First-principles data

Ca2Sc2O5 (space group Cmcm), (132) surface; DFT (r2SCAN); surface energy 1.20 J/m2
(011) Sc₂TeSe₂ surface (space group Immm); r2SCAN+rVV10; surface energy 0.46 J/m2
(110) ZrCl₄ surface (space group P2/c), top layer Cl, then Cl; r2SCAN+rVV10; surface energy 0.12 J/m2
(0001) HfTe₂ surface (space group P3̄m1); r2SCAN+rVV10; surface energy 0.17 J/m2